Simulation summary

Q: What does r2SCAN give for HfTe4 [#11]?
A: The volume of the conventional unit cell is 355.2 Å³, the number of atoms in the cell is 10 and the volume per atom is 35.52 Å³.

Task: estimate the r2SCAN result for Zn3GaAl4 [#156].
Answer: conventional cell volume (Z = 1) 124.1 Å³